Ag4SiGeS6 (P1), +2% uniaxial strain along [100] by B1WC => calculated minimum direct band gap 1.826 eV
RbPrSe$_2$ (R$\bar{3}$m) by r2SCAN+rVV10 and r2SCAN => strongest IR peak position 121 cm⁻¹, maximum IR mode intensity 691 km/mol, total integrated IR intensity 838 km/mol, max. polar LO freq. 198 cm⁻¹
CaB$_2$C$_6$ (Fmm2) by r2SCAN => absolute value of the nuclear quadrupole coupling constant of boron 3.25 MHz, max. NQR freq. (B) 1.63 MHz
LaY$_2$In$_3$Te$_6$ (C2/m) by HSE06 + spin-orbit coupling => thermopower of the undoped material at room temperature assuming DOS-proportional scattering 459 μV K⁻¹, thermopower of the undoped material at 600 K assuming DOS-proportional scattering 236 μV K⁻¹, thermopower of the undoped material at 900 K assuming DOS-proportional scattering 167 μV K⁻¹
YAlGeTe (P$\bar{3}$m1) by r2SCAN => mean atomic volume 27.2 Å^3/atom
B1 PuTe by r2SCAN+rVV10 => avg. Bader vol. (Pu) 23.9 Å3, avg. Bader vol. (Te) 38.4 Å3
CoMn3O8 (R-3m), at 300 K by r2SCAN+U+rVV10 => lattice thermal conductivity κ$_L$ 100 W/m·K, isotopically pure lattice thermal conductivity 100 W/m·K, phonon thermal conductivity κ$_{ph}$ in grains of size 100 nm 49 W/m·K, lattice contribution to the thermal diffusivity 38 mm²/s, C$_V$ 2.73 MJ/(m³ K), heat-capacity-weighted anharmonic linewidth-to-frequency ratio in percent 0.32
glassy (HfO$_2$)$_{0.72}$(MgO)$_{0.21}$(SiO$_2$)$_{0.07}$ by r2SCAN+rVV10 (remark: a learned potential made the glass) => material density 8.065 g cm⁻³, E 135.940 GPa, mean cation coordination number 5.958, average bond distance 2.070 Å, formation energy -3.543 eV per atom
RbYO2 (R-3m), Y on Rb's site by r2SCAN with HSE06 band edges (remark: further charges may be stable) => zero-phonon line for hole capture in charge state +1 4.24 eV, relaxation energy for hole capture in charge state +1 1.20 eV, average phonon energy for hole capture in charge state +1 40 meV, lower bound on the Huang–Rhys factor S for hole capture in charge state +1 30.1, classical activation barrier to radiationless hole capture at a centre of charge +1 1.92 eV, free-to-bound emission peak (radiative hole capture, initial q = +1) 3.04 eV
hexagonal La$_2$O$_3$, Ge substitutional on La complexed with a H interstitial defect by PBE0 (remark: the host may rearrange around Ge_La–H_i(0); the host may rearrange around Ge_La–H_i(-2)) => transition level ε(0/2-) measured from the VBM 4.14 eV
NH$_4$CaBr$_3$ (P2$_1$) by r2SCAN+rVV10 => avg. Bader vol. (Ca) 13.7 Å3, avg. Bader vol. (N) 15.1 Å3, avg. Bader vol. (H) 3.1 Å3, avg. Bader vol. (Br) 40.3 Å3
PdIn (Pm-3m), +1.6% uniaxial strain along [110], other dimensions held by mBEEF => DOS within ~0.2 eV of E$_F$ 0.313 states/eV per atom, mean Fermi speed 11.09 10⁵ m/s, E(ε) − E(0) 2.170 meV/atom, σ (uniaxial, tension positive) 2.870 GPa
DySnGe (Cmcm) by r2SCAN => avg. Bader vol. (Dy) 17.7 Å3, avg. Bader vol. (Sn) 27.7 Å3, avg. Bader vol. (Ge) 25.3 Å3
A-site-ordered perovskite LaCu$_3$Ru$_4$O$_{12}$ by HSE06 => calculated electronic band gap 0.00 eV
Sc$_5$Rh$_4$Si$_{10}$ (P4/mbm) by PBEsol => electron-phonon interaction constant λ$_{el}$-ph 0.79, percentage of the electron-phonon coupling constant λ from the three lowest branches 23 %, superconducting transition temperature 5.7 K, anisotropic superconducting transition temperature 6.7 K, critical temperature T$_c$ estimated with McMillan's equation 6.2 K, superconducting transition temperature from the Allen–Dynes formula 6.5 K; vs experiment: superconducting temperature 8.54 K
Ga$_4$Sb$_3$As (P$\bar{4}$3m), at T = 600 K by r2SCAN+rVV10 => Λ$_{median}$ of heat-carrying phonons 130 nm, median group velocity v$_g$ of the heat carriers 2.3 km/s, median lifetime of the phonons responsible for heat conduction 54 ps
Co$_3$Ni$_7$ (C2/m), (010) slab, outermost layer Co$_3$Ni$_7$, subsurface Co$_3$Ni$_7$ by r2SCAN => surface formation energy 2.50 J/m^2
Pd2CuAl3 (P-3m1) by r2SCAN => shear modulus 60.4 GPa, E 161 GPa, negative ratio of transverse to axial strain 0.33, D$_{calc}$ 7.17 g cm⁻³, bulk modulus −V(∂P/∂V) 161 GPa, universal anisotropy index A^U 2.1
HgP$_2$ (P6$_3$/mmc), p-type carriers by r2SCAN + spin-orbit coupling (remark: The undoped crystal's own electrons and holes change the coefficient by 10 μV/K or more up to 10¹⁹ per cm³ at 600 K and up to 10²⁰ at 900 K, and the second set's often at heavier doping and lower temperature too. Those values, of which some even have their sign reversed, hang on the gap, and on giving electrons and holes the same relaxation time. r2SCAN usually makes a gap too narrow. HSE06 gives these bands a gap of 0.27 eV) => 900 K Seebeck coefficient when doped to 1e+18 carriers per cubic centimeter -67 μV K⁻¹, 900 K Seebeck coefficient when doped to 1e+19 carriers per cubic centimeter 90 μV K⁻¹, 900 K Seebeck coefficient when doped to 1e+20 carriers per cubic centimeter 294 μV K⁻¹, 900 K Seebeck coefficient when doped to 1e+21 carriers per cubic centimeter 179 μV K⁻¹
CsInS$_2$ (C2/c), in the unit cell of CsGaS$_2$ by GW (G0W0@HSE06) => calculated electronic band gap 4.46 eV
monoclinic CsHSO4 by r2SCAN => K$_0$ 18 GPa
Sc$_8$CO$_4$N$_3$ (R$\bar{3}$m) by r2SCAN => imaginary part of the interband dielectric function at 3 eV 2.8, imaginary part of the interband dielectric function at 5 eV 3.8
tetragonal tungsten bronze Ba$_3$TiNb$_4$O$_{15}$ by r2SCAN + spin-orbit coupling => hole-band spin splitting 0.00 meV, spin splitting of the conduction band 0.00 meV
Sb$_3$Co electrode on a-HfSiO$_4$ by r2SCAN with HSE06 band edges (remark: a learned potential made the glass; doubtful) => hole barrier height 4.13 eV